Compound & Symmetry & Theory & Vibrational entropy (50 K) [J/(mol K)] & Vibrational entropy (100 K) [J/(mol K)] & Vibrational entropy (200 K) [J/(mol K)] & Vibrational entropy (298 K) [J/(mol K)] & Vibrational entropy (600 K) [J/(mol K)] & Vibrational entropy (1000 K) [J/(mol K)] & lab value \\
\hline
OsNd2NaO6 & P2_1/c & r²SCAN & 18 & 60 & 146 & 219 & 372 & 495 & - \\
perovskite CuSeO3 & Pnma & r²SCAN & 7.5 & 27.5 & 69.5 & 104.0 & 179.0 & 239.5 & CuSeO3 (orthorhombic, Pbca): standard entropy = 103.5 J/(mol K) (298 K) \\
Ti(SeO3)2 & P21/c & r²SCAN & 19.8 & 56.7 & 129.6 & 189.9 & 322.2 & 431.1 & - \\
AgAsO2 & C2 & r²SCAN & 18.4 & 44.0 & 84.4 & 114.8 & 176.4 & 225.2 & - \\
GeSeS & P21/c & r2SCAN+rVV10 & 15.3 & 37.8 & 73.8 & 99.6 & 149.4 & 186.9 & - \\
Al6Sr4O12Te & I-43m & r²SCAN & 55 & 156 & 340 & 490 & 819 & 1092 & - \\
CoFeAs & P-62m & r²SCAN & 6.3 & 26.1 & 63.3 & 90.0 & 140.1 & 177.9 & - \\
BiSr4O6 & R-3c & r²SCAN & 31 & 103 & 232 & 326 & 506 & 644 & - \\
Ga5P3Te3 & Pmm2 & r2SCAN+rVV10 & 48 & 131 & 267 & 363 & 546 & 684 & - \\
Rh2ZrHfSb2 & R3m & r²SCAN & 16.2 & 64.2 & 145.8 & 201.0 & 303.0 & 378.6 & - \\
SrIr2 & Fd-3m & r²SCAN & 20.1 & 53.7 & 99.3 & 128.1 & 179.7 & 217.8 & - \\
CoGe2 & I4/mcm & r²SCAN & 7.8 & 30.9 & 71.1 & 98.4 & 149.1 & 186.9 & - \\